{"formula": "Ca1 Hf1 O6 Sr1 Ti1", "sg": "F-43m, cubic", "xc": "DFT-HSE06", "electronic permittivity": 4.37, "refractive index": 2.09, "birefringence": 0.000, "reflectance below the gap": 0.124, "electronic polarisability [Å³ per formula unit]": 16.0}